Calculated properties

| Formula | Symmetry | System | Theory | Remark | Result |
|---|---|---|---|---|---|
| wollastonite-type CaGeO3 | - | substitutional Cd impurity at the Ge site (CdGe) (site 2 of 3), 1 in 6 | r2SCAN0 | - | calculated gap between the highest occupied and lowest unoccupied levels 3.564 eV; net magnetic moment of the simulation cell (spin only) 2 Bohr magnetons; maximum spin magnetic moment on a single atom 0.892 Bohr magnetons |
| rhombohedral MoB2(01-12) grown on trigonal HfS2(0001) | - | - | r2SCAN+rVV10 | this method failed a lab check: work of separation | work of separation W_sep 1.13 J m⁻² |
| Mg2ZnGa9 | P4/mmm | - | r²SCAN | - | bare Drude plasma energy 9.00 eV; minimum unscreened ħω_p over polarizations 8.42 eV; energy of the lowest plasmon mode 13.70 eV; −ε1/ε2 at 633 nm 2.4; solar absorptance of an opaque sample 10 %; VLT (10 nm film) 9 % |
| BaAu2(SO4)4 | C2/m | - | r²SCAN | - | F_vib(50 K) 91 meV per atom; F_vib(100 K) 89 meV per atom; F_vib(200 K) 78 meV per atom; F_vib(298 K) 61 meV per atom; F_vib(600 K) -23 meV per atom; F_vib(1000 K) -185 meV per atom |
| SrPdCuSbAs | P4/nmm | - | r²SCAN | - | bare Drude plasma energy 4.03 eV; minimum unscreened ħω_p over polarizations 2.60 eV; energy of the lowest plasmon mode 13.76 eV; −ε1/ε2 at 633 nm 0.54; solar absorptance of an opaque sample 44 %; VLT (10 nm film) 61 % |
| Ba5Ir2O9 | P321 | - | r²SCAN | without LO-TO splitting | maximum zone-center phonon frequency (no LO-TO splitting) 629 cm⁻¹ |
| melt-quenched amorphous Ge0.35Se0.65 | - | - | r2SCAN+rVV10 | a learned potential made the glass | mass density 4.23 g/cm^3 |
| Sr5CaBi4 | C2/m | - | r2SCAN+rVV10 | - | elastic constant C44 13.6 GPa; elastic constant C55 6.1 GPa; elastic constant C66 19.4 GPa; elastic constant C15 5.2 GPa; elastic constant C25 -1.6 GPa; elastic constant C35 0.3 GPa |
| half-Heusler HfCoSb | F-43m | - | vdW-DF-cx | - | c33 299 GPa; c44 77.6 GPa; c66 77.6 GPa |
| SrMgPdSn2 | I-4m2 | - | r²SCAN | - | Im ε_inter at ħω = 0.5 eV 29; Im ε_inter at ħω = 0.75 eV 26; Im ε_inter at ħω = 1 eV 19; Im ε_inter at ħω = 1.25 eV 12; Im ε_inter at ħω = 1.5 eV 11; Im ε_inter at ħω = 2 eV 13 |
| HfVSi | P4/nmm | - | r²SCAN | - | ρ 9.00 g/cm^3; formation energy with respect to competing phases -85 meV per atom; cohesive energy 6.02 eV/atom; electronic density of states at the Fermi level N(EF) 0.39 per eV per atom |
| Ag3TaTe4 | P-43m | hole transport | r2SCAN with spin–orbit coupling | - | Seebeck coefficient at 900 K and a carrier concentration of 1e+18 cm⁻³ 649 μV/K; Seebeck coefficient at 900 K and a carrier concentration of 1e+19 cm⁻³ 454 μV/K; Seebeck coefficient at 900 K and a carrier concentration of 1e+20 cm⁻³ 264 μV/K; Seebeck coefficient at 900 K and a carrier concentration of 1e+21 cm⁻³ 104 μV/K |
| TbHo3S6 | P21/m | substitutional N impurity at the S site (NS), site 2e at 0.4 0.25 0.56 | r2SCAN with HSE06 band edges | further charges may be stable | ZPL energy for electron capture by the 0 charge state 1.60 eV; Franck–Condon shift for electron capture at charge 0 0.68 eV; average phonon energy for electron capture in charge state 0 28 meV; lower bound on the Huang–Rhys factor S for electron capture in charge state 0 24.4; classical barrier for nonradiative electron capture in the 0 charge state 0.31 eV; free-to-bound emission peak (radiative electron capture, initial q = 0) 0.92 eV |
| LiCa7Ge3H3 | Pnma | - | r²SCAN | - | germanium 4s occupation number per atom 1.7; occupied Ge 4s band center relative to the valence band maximum -7.28 eV; germanium 4p occupation number per atom 4.5; occupied Ge 4p band center relative to the valence band maximum -0.94 eV; hydrogen 1s occupation number per atom 1.6; occupied H 1s band center relative to the valence band maximum -4.36 eV |
| CsCdRuCl6 | C2 | - | r2SCAN+rVV10 shifted to the HSE06 gap | - | calculated excess of the optical onset over the energy gap 0.03 eV; threshold energy for direct absorption of 10 per micrometer 3.96 eV; absorption coefficient at 589 nm from direct transitions 1.0 per μm; theoretical maximum power conversion efficiency of a 0.5 μm thick solar cell from direct absorption 10.4 % |
| C20H20I3N4O2Re | P-1 | - | r2SCAN+rVV10 | - | elastic constant C45 -1.5 GPa; elastic constant C46 -0.4 GPa; elastic constant C56 2.4 GPa |